Computed values

Within LDA, InGaTe5 (I-4) is found to have a speed of sound (shear waves, polycrystal) of 1.738 km/s and a Θ_D (elastic) of 183.0 K.
TaCu (P4/nmm) was studied in r²SCAN, where its speed of sound (shear waves, polycrystal) equals 1.774 km/s and its Θ_D (elastic) equals 242.8 K.
Within PBEsol+U, Mg2ZrO4 (C2/m) is found to have a speed of sound (shear waves, polycrystal) of 3.886 km/s and a Θ_D (elastic) of 549.5 K.
Within GGA-PBEsol, Co7Ga (I4/mmm) is found to have a speed of sound (shear waves, polycrystal) of 3.122 km/s and a Θ_D (elastic) of 473.1 K.
Within GGA-PBEsol, Rb3AuCl2 (Immm) is found to have a speed of sound (shear waves, polycrystal) of 1.346 km/s and a Θ_D (elastic) of 134.3 K.
Within PET-OMat-S (machine-learned potential), Co4GaAl2Sn (Pmmm) is found to have a speed of sound (shear waves, polycrystal) of 2.718 km/s and a Θ_D (elastic) of 388.9 K.
TiGeO4 (I-4) was studied in HSE (remark: doubtful: two programs disagree under PBEsol), where its speed of sound (shear waves, polycrystal) equals 2.408 km/s.
Within LDA, RbCN (Pmmn) is found to have a speed of sound (shear waves, polycrystal) of 1.386 km/s and a Θ_D (elastic) of 162.6 K.
MgZn2InGaO6 (Pm) was studied in MACE-MPA-0+D3(BJ) (machine-learned potential), where its speed of sound (shear waves, polycrystal) equals 2.818 km/s and its Θ_D (elastic) equals 411.3 K.
BaCoNiAs2 (I-4m2) was studied in HSE (remark: doubtful: it relaxed to a cell whose proportions differ from the given one's by over 8%), where its speed of sound (shear waves, polycrystal) equals 2.407 km/s and its Θ_D (elastic) equals 291.0 K.
Ga2B3As3Sb2 (Imm2) was studied in GGA-PBEsol, where its speed of sound (shear waves, polycrystal) equals 3.202 km/s and its Θ_D (elastic) equals 398.3 K.
LiSc2O3H (Immm) was studied in GGA-PBEsol, where its speed of sound (shear waves, polycrystal) equals 5.200 km/s and its Θ_D (elastic) equals 839.0 K.
Within HSE, RuCo2GeSi2 (P4mm) is found to have a speed of sound (shear waves, polycrystal) of 2.672 km/s and a Θ_D (elastic) of 395.9 K.
Within PET-OMAD-S (machine-learned potential), Ag2InGaSeTe3 (P1) is found to have a speed of sound (shear waves, polycrystal) of 1.589 km/s and a Θ_D (elastic) of 171.2 K.
Ce2CoIr3B4C2 (C222) was studied in MACE-MPA-0 (machine-learned potential), where its speed of sound (shear waves, polycrystal) equals 2.545 km/s and its Θ_D (elastic) equals 368.4 K.
Within GGA-PBEsol, Fe6SnGe (P4/mmm) is found to have a speed of sound (shear waves, polycrystal) of 2.722 km/s and a Θ_D (elastic) of 394.7 K.
Rb4Li4Te3Se (I4mm) was studied in PET-OMat-S (machine-learned potential), where its speed of sound (shear waves, polycrystal) equals 1.740 km/s and its Θ_D (elastic) equals 181.6 K.
Within PET-MAD-S 1.6 (machine-learned potential), CuPS3 (P-1) is found to have a speed of sound (shear waves, polycrystal) of 1.986 km/s and a Θ_D (elastic) of 234.2 K.
Within MACE-MPA-0 (machine-learned potential), Nb4Fe2NiPtSn4 (I-4) is found to have a speed of sound (shear waves, polycrystal) of 2.766 km/s and a Θ_D (elastic) of 350.1 K.
Gd2YZn6Al6 (Fmmm) was studied in MACE-MPA-0 (machine-learned potential), where its speed of sound (shear waves, polycrystal) equals 2.988 km/s and its Θ_D (elastic) equals 371.3 K.
RbCdYBr3Cl3 (P1) was studied in PET-MAD-S 1.6 (machine-learned potential), where its speed of sound (shear waves, polycrystal) equals 1.256 km/s and its Θ_D (elastic) equals 127.7 K.
Ba2Y2Ag2S2TeSe3 (Cm) was studied in PET-OMAD-S (machine-learned potential), where its speed of sound (shear waves, polycrystal) equals 2.189 km/s and its Θ_D (elastic) equals 245.6 K.
Within GGA-PBEsol, LuSc2AlO6 (R3) is found to have a speed of sound (shear waves, polycrystal) of 3.848 km/s and a Θ_D (elastic) of 572.4 K.
Within GGA-PBEsol, Hf2N2Te (Immm) is found to have a speed of sound (shear waves, polycrystal) of 2.477 km/s and a Θ_D (elastic) of 310.7 K.